Calculated properties

formula & space group & system & method & remark & result \\
\hline
BaNb2O7Rb2 & C2/m & - & DFT (r2SCAN) & - & average Rb Bader charge 0.85 e; average Ba Bader charge 1.59 e; average Nb Bader charge 2.82 e; average O Bader charge -1.28 e \\
barium zinc oxide & Cmcm & biaxial ε∥ = -1%, (010) plane & PBEsol+D3(BJ) & - & E_strained − E_unstrained 1.976 meV/atom; half-trace of the in-plane stress tensor (compression negative) -1.955 GPa \\
K2MgO6Pt2 & C2/m & - & r2SCAN+SOC & - & SOC-induced valence-band spin splitting 0.00 meV; α (VB spin splitting) 0.00 eV Å; conduction band spin-splitting energy 0.00 meV; conduction-band spin-splitting constant α 0.00 eV Å \\
quartz-type germanium(IV) oxide & - & complex of a H interstitial defect and a Si-on-Ge substitution & DFT (r2SCAN) & the host may rearrange around Si_Ge–H_i(-1) & transition level ε(+1/-1) measured from the VBM 3.81 eV \\